First-principles data

crystal	space group	method	result
orthorhombic Cl$_3$FTl$_2$V	Immm, orthorhombic	r²SCAN+U+rVV10	gap slope with pressure -15.6 meV/GPa; calculated gap slope with log volume 0.57 eV; calculated least direct gap slope with log volume 0.57 eV; log moment slope with log volume 0.04; hydrostatic bulk modulus 36.7 GPa
monoclinic C$_6$H$_{12}$N$_2$O$_6$P$_2$Zn$_2$	P2$_1$/c, monoclinic	r²SCAN+rVV10	gap slope with pressure 124 meV/GPa; calculated gap slope with log volume -2.80 eV; calculated least direct gap slope with log volume -2.58 eV; hydrostatic bulk modulus 22.6 GPa